Simulation summary

With r²SCAN, we obtain for RhNi4La [Cmmm] a compression modulus of 153 GPa.
With GGA-PBEsol, we obtain for Pd2LaSrAs2 [P-3m1] a compression modulus of 85 GPa.
Calculations on TiMn3La4O12 [P-1] with r2SCAN+U yield a compression modulus of 152 GPa.
Calculations on Rb2TeS2 [Cmc21] with r2SCAN+rVV10 yield a compression modulus of 20 GPa.
With r²SCAN, we obtain for BiInNi2Ti2 [I-42d] a compression modulus of 124 GPa.
Calculations on Ga2GeO5 [Pnnm] with r²SCAN yield a compression modulus of 132 GPa.
With r2SCAN+U+rVV10, we obtain for VF3·2H2O [P21/c] a compression modulus of 31 GPa.
Calculations on WTa2 [I4/mmm] with r²SCAN yield a compression modulus of 234 GPa.